DFT results

## rubidium perbromate in #62
r²SCAN + spin-orbit coupling results
spin-orbit-induced spin splitting in the valence band: 0.00 meV
VB spin-splitting coefficient α: 0.00 eV Å
spin splitting of the conduction band: 0.00 meV
spin-splitting coefficient αCB: 0.00 eV Å

## Au2Ba3In4 in #12
r2SCAN results
plasma energy: 2.62 eV
root-mean-square Fermi velocity: 3.46 ×10⁵ m/s
product of electrical resistivity ρ and carrier mean free path λ: 28.5 ×10⁻¹⁶ Ω m²
minimum plasma energy ħω_p: 1.99 eV
maximum Drude plasma frequency: 3.40 eV
ρλ product along the best axis: 17.8 ×10⁻¹⁶ Ω m²

## B1 MgO(100)/tetragonal CdSiAs2(101) heterostructure
r²SCAN+rVV10 with HSE06 band edges results
valence band offset Ev(MgO) − Ev(CdSiAs2): -2.07 eV
conduction band offset Ec(MgO) − Ec(CdSiAs2): 3.17 eV

## AsIn3P2 in #9, at 300 K
r²SCAN+rVV10 results
cubic anharmonic force as a percentage of the harmonic force at classical thermal displacements: 18
Γ_4ph as a percentage of Γ_total for heat-carrying phonons: 28

## AlGeRu2 in #225
r2SCAN results
σ_abs/V for a small spherical nanoparticle in water at λ = 400–700 nm: 11 μm²/μm³
σ_abs/V for a small spherical nanoparticle in water at λ = 700–1350 nm: 15 μm²/μm³

## BeCd11Hg12O24 in #12
r²SCANh results
D_calc: 9.15 g/cm^3
E_hull (compound itself excluded from the hull): 55 meV per atom

## AlBi2CuS5 in #36
r²SCAN + spin-orbit coupling results
spin-orbit-induced spin splitting in the valence band: 0.00 meV
VB spin-splitting coefficient α: 0.08 eV Å
spin splitting of the conduction band: 420 meV
spin-splitting coefficient αCB: 2.5 eV Å

## Ga3In3SSe5 in #8, +1.5% biaxial strain in the (001) plane, other dimensions held
r²SCAN+D3(BJ) results
average nearest-neighbor distance ⟨dNN⟩: 2.496 Å
smallest first-neighbour distance of sulfur: 2.361 Å
maximum distance from S to its first-shell neighbors: 2.404 Å

## K6OSSe in #156, 1 + 1 superlattice
CAM-B3LYP results
E_onset (α = 10 μm⁻¹): 6.390 eV
R at 589 nm: 6.287 %
refractive index at a wavelength of 589 nm: 1.669
imaginary refractive index (589 nm): 0.000
refractive index at a wavelength of 193 nm: 2.090
imaginary refractive index (193 nm): 0.163

## AsGeP in #5
r²SCAN and r²SCAN+rVV10 results
electronic contribution to the dielectric constant: 8.82
vibrational part of the static dielectric constant: 0.75
RI: 2.97
birefringence Δn: 0.225
reflectance R (hν < Eg): 0.246
clamped-ion polarisability: 13.1 Å³ per formula unit

## Ag4CaP2 in #65, at 10 GPa
HSE06 results
lowest zone-centre optic mode frequency (negative when imaginary): 84.05 cm^-1

## ordered RbCaAs0.5Sb0.5 in #99
PBEsol results
CBM effective mass: 0.22 m₀

## AsRh6Sb3Sr in #187, 121Sb Mössbauer spectrum
r2SCAN results
Sb Mössbauer shift δ (w.r.t. InSb): 1.71 mm/s
nuclear quadrupole coupling constant of antimony: -4.89 mm/s
zz component of the Sb electric-field-gradient tensor in its principal axis system: 11.1 ×10²¹ V/m²
EFG asymmetry (Sb): 0.83

## MgSnTe2 in #166, at 0.5 GPa
r2SCAN results
(V − V0)/V0: -1.043 %

## La5Sc4Si4 in #87
r2SCAN results
largest local spin moment inside an integration sphere: 0.23 μB

## CdInGaSe2Te2 in C2, at 1 GPa
AK13 results
one-third of the trace of the high-frequency dielectric tensor: 6.503
mean long-wavelength refractive index: 2.550

## Li2NiO8W2 in #2
r²SCAN+U results
m*_DOS (electrons): 8.5 m₀
NC (300 K): 6.2e+20 cm^-3
E(next same-spin CB) − E(lowest CB): 0.02 eV
valence-band hole effective mass: 2.6 m₀
density of states effective mass of holes: 5.1 m₀
effective density of states in the valence band at 300 K: 2.9e+20 cm^-3

## H4O9P2V in #130
r²SCAN+U results
per-atom electron population of the occupied V(3d) states: 3.0
centre of gravity of the occupied V 3d states with respect to the top of the valence band: -3.03 eV
per-atom electron population of the occupied H(1s) states: 0.3
centre of gravity of the occupied H 1s states with respect to the top of the valence band: -9.11 eV
per-atom electron population of the occupied P(3p) states: 1.1
centre of gravity of the occupied P 3p states with respect to the top of the valence band: -7.06 eV

## CrO8RbS2 in #147
r²SCAN+U results
energy above the hull (EAH): 0.0 meV per atom
D_calc: 3.27 g/cm^3

## CGe5HfSi5 in #156
r2SCAN results
computed band gap: 0.00 eV

## Sb2Se4V in #12
r²SCAN+rVV10 results
V phonon band center: 190 cm^-1
Sb phonon band center: 105 cm^-1
Se phonon band center: 134 cm^-1

## RuSi2 in #225
PBEsol results
electronic density of states near the Fermi level (within about 0.2 eV): 0.740 states/eV per atom
avg. Fermi velocity vF: 5.622 10⁵ m/s

## ClLuO3Se in #62
r2SCAN results
modulus of rigidity: 25.2 GPa
Young's modulus of elasticity: 64.2 GPa
Poisson's ratio ν: 0.28
D_calc: 5.26 g/cm^3
modulus of hydrostatic compression: 38.4 GPa
universal elastic anisotropy index: 4.6

## BiCa2IrO8 in #65
HSE06 + spin-orbit coupling results
remark: The electrons are so heavy that they may hop rather than move in bands, which the calculation assumes
S (undoped, τ ∝ 1/DOS, 600 K): 1027 μV/K
S (undoped, τ ∝ 1/DOS, 900 K): 723 μV/K

## Nb2VZn in #123
r2SCAN results
imaginary part of the interband dielectric function at 3 eV: 28
imaginary part of the interband dielectric function at 5 eV: 11

## hexagonal Ta2GaC(0001)/tetragonal Ga2AsP(112) [zincblende (110)] interface
r²SCAN+rVV10 with HSE06 band edges results
remark: this method failed a lab check: a barrier's change between two metals on one substrate
n-type Schottky barrier height: 0.73 eV
p-type Schottky barrier height: 1.03 eV

## CoHfNiSc in #216, +1.12% shear strain between [001] and [110]
optB86b-vdW results
electronic density of states near the Fermi level (within about 0.2 eV): 0.859 states/eV per atom
avg. Fermi velocity vF: 4.093 10⁵ m/s

## WSSe/HfSe2 bilayer
r²SCAN+rVV10 with HSE06 band edges results
remark: this method failed a lab check: barrier for holes
valence band offset Ev(HfSe2) − Ev(WSSe): -0.625 eV

## ordered Sc2Hf0.5Zr0.5N2 in #12
HSE06 results
incompressibility: 169 GPa

## Ir3Ni5 in #65
r²SCAN + spin-orbit coupling results
anisotropy constant K: 4.14 MJ/m³
magneto-crystalline anisotropy energy E_MCA: 0.83 meV per magnetic atom
μ₀H_a: 33 T
magnetic hardness parameter √(K/(μ₀M_s²)): 7.17
theoretical limit of the magnetic energy product (BH)_max: 20 kJ/m³
spin-only saturation magnetization μ₀M_s: 0.32 T

## Sr(OH)2·H2O in #26
r²SCAN+rVV10 results
hydrostatic pressure coefficient of the energy gap: 57.9 meV/GPa
computed dE_g/d ln V: -2.99 eV
computed direct-gap volume deformation potential aV: -3.18 eV
modulus of hydrostatic compression: 51.7 GPa

## CaGe6Mn6 in #71
r2SCAN results
magnetic moment per atom: 0.00 μB per atom